Calculated properties

PBEsol gives Rb2CuAgZn2Se4 (C2/m) (-2.4% uniaxial strain along [100], other dimensions held) (remark: without LO-TO splitting) a highest Γ-point phonon frequency of 318 cm-1.
r2SCAN+D3(BJ) predicts that ZrSn3S6Te2 (P3m1) (remark: without LO-TO splitting) has a highest Γ-point phonon frequency of 341 cm-1.
r2SCANh predicts that LiNbMoO6 (R3) (remark: without LO-TO splitting) has a highest Γ-point phonon frequency of 883 cm-1.
PBEsol predicts that MgZn2S3 (P31m) (remark: without LO-TO splitting) has a highest Γ-point phonon frequency of 370 cm-1.
r2SCAN gives ZnSnAsP (I2_12_12_1) (remark: without LO-TO splitting) a highest Γ-point phonon frequency of 328 cm-1.
MACE-MPA-0 (machine-learned potential) predicts that HfTe (I4_1md) (+2.25% shear strain between [110] and [001]) (remark: without LO-TO splitting) has a highest Γ-point phonon frequency of 164 cm-1.
r2SCAN predicts that TiNbRu3Ga (Amm2) (remark: without LO-TO splitting) has a highest Γ-point phonon frequency of 284 cm-1.
r2SCAN+rVV10 predicts that Al4Sb3As (P-43m) (remark: without LO-TO splitting) has a highest Γ-point phonon frequency of 359 cm-1.
r2SCAN gives Hf2Ni2AlSb (I-42d) (remark: without LO-TO splitting) a highest Γ-point phonon frequency of 329 cm-1.
PBEsol gives α-SnS (-2% uniaxial strain along [001]) (remark: doubtful: it relaxed to a cell whose proportions differ from the given one's by over 8%; without LO-TO splitting) a highest Γ-point phonon frequency of 275 cm-1.
r2SCAN predicts that IrSbTe (P2_13) (remark: without LO-TO splitting) has a highest Γ-point phonon frequency of 208 cm-1.
PET-OMAD-S (machine-learned potential) predicts that Cr4Ru (I4/m) (+1% biaxial strain in the (001) plane) (remark: without LO-TO splitting) has a highest Γ-point phonon frequency of 294 cm-1.